Computed values

Ca2PdCu (space group Fm-3m) by DFT-r2SCAN -> average QTAIM charge of Ca 1.31 e, average QTAIM charge of Pd -1.58 e, average QTAIM charge of Cu -1.04 e
Na2CdPuSe4 (space group P2/m) by r2SCAN+rVV10 -> average QTAIM charge of Na 0.85 e, average QTAIM charge of Cd 0.90 e, average QTAIM charge of Pu 1.84 e, average QTAIM charge of Se -1.11 e
V2AuSn (space group I4/mmm) by DFT-r2SCAN -> average QTAIM charge of V 0.83 e, average QTAIM charge of Au -1.43 e, average QTAIM charge of Sn -0.23 e
Cs2LiTaSe4 (space group Fddd) by r2SCAN+rVV10 -> average QTAIM charge of Cs 0.82 e, average QTAIM charge of Li 0.87 e, average QTAIM charge of Ta 1.80 e, average QTAIM charge of Se -1.08 e
Ba6PtAgIn (space group P312) by DFT-r2SCAN -> average QTAIM charge of Ba 0.97 e, average QTAIM charge of Pt -2.00 e, average QTAIM charge of Ag -1.61 e, average QTAIM charge of In -2.17 e
InNb6S8 (space group P-3) by DFT-r2SCAN -> average QTAIM charge of In 0.63 e, average QTAIM charge of Nb 1.38 e, average QTAIM charge of S -1.11 e
ScFeCo2Sb2 (space group Pmn21) by DFT-r2SCAN -> average QTAIM charge of Sc 1.51 e, average QTAIM charge of Fe 0.51 e, average QTAIM charge of Co -0.64 e, average QTAIM charge of Sb -0.37 e
Na5Co3F12 (space group P-62m) by r2SCAN+U -> average QTAIM charge of Na 0.91 e, average QTAIM charge of Co 1.69 e, average QTAIM charge of F -0.80 e
La2Cu4GaSi3 (space group P-4m2) by DFT-r2SCAN -> average QTAIM charge of La 1.52 e, average QTAIM charge of Cu -0.42 e, average QTAIM charge of Ga -0.04 e, average QTAIM charge of Si -0.45 e
Sc4Rh2PdSn (space group R-3m) by DFT-r2SCAN -> average QTAIM charge of Sc 1.55 e, average QTAIM charge of Rh -1.73 e, average QTAIM charge of Pd -1.53 e, average QTAIM charge of Sn -1.21 e
VMoCo6 (space group P4/mmm) by DFT-r2SCAN -> average QTAIM charge of V 1.13 e, average QTAIM charge of Mo 0.70 e, average QTAIM charge of Co -0.30 e
Y5W2C7 (space group Cmmm) by DFT-r2SCAN -> average QTAIM charge of Y 1.72 e, average QTAIM charge of W 0.88 e, average QTAIM charge of C -1.48 e